When a random mixed crystal of As1.25Ni0.75Se3 in P21/c, No. 14 is calculated with r2SCAN+rVV10 (remark: The cell didn't keep the structure that is given, since its atoms moved up to 1.1 Å from their sites and it was strained by 7%, so its values are those of a distorted form), the site-averaged size of the atomic-sphere spin moment on nickel is 0.42 μB.